First-principles data

[r²SCAN] Mg2AsN3 (Cmc21), (100) surface: surface ionization energy = 4.50 eV
[r²SCAN shifted to the HSE06 gap] B1 Rb1 S4 Th1 (P2_1/m): refractive index at 589 nm (nearly perpendicular to the ab plane) = 2.29, refractive index at 589 nm (along b) = 2.39, refractive index at 589 nm (at 4° from a) = 2.45
[r²SCAN] Au2 Sb1 Y1 (R3m): reflectance (450 nm) = 49 %, reflectance (550 nm) = 55 %, reflectance (633 nm) = 53 %, reflectance (650 nm) = 53 %
[HSE] Ba2 Cu1 Mg1 (R3m): computed band gap = 0.00 eV
[r²SCAN shifted to the HSE06 gap] YAuSnS3 (Cmcm): computed onset above band gap = 0.65 eV, onset of direct absorption at 10 per μm = 2.27 eV, direct absorption at 589 nm = 1.7 per μm, efficiency of an ideal solar cell 0.5 μm thick by direct absorption = 17.2 %
[r²SCAN] F6 Tc1 Zn1 (R-3): site moments (Tc) = 1.74 μB, site moments (F) = 0.07 μB
[r²SCAN] Ba0.25Ca0.75Al4 (I4/mmm), configurationally random alloy: mean nearest neighbour distances (Ba–Al) = 3.51 Å, mean nearest neighbour distances (Ca–Al) = 3.45 Å
[r²SCAN+rVV10 with HSE06 band edges] Mo1 S2 Se2 W1 (P-6m2), Nb dopant on a Mo site (Nb_Mo), defect formation energy minimized over growth conditions: formation energy with Fermi level at valence band top (charge 0) = 0.75 eV, formation energy with Fermi level at valence band top (charge -1) = 0.83 eV
[r²SCAN+U+rVV10] Br8 Fe2 Mn1 (C2/m): nearest neighbours (Fe–Br) = 2.29 Å, nearest neighbours (Mn–Br) = 2.68 Å
[r²SCAN+SOC] HfMnSi (Pnma): orbital moments (spins along a, Hf) = -0.008 μB
[GGA-PBEsol] Na1 S1 Se2 Tl1 (Cm): transverse speed of sound in a polycrystal = 1.317 km/s, elastic Debye temperature = 147.4 K
[r²SCAN] As2 O2 Sr2 Zn3 (I4/mmm): computed least direct gap = 1.12 eV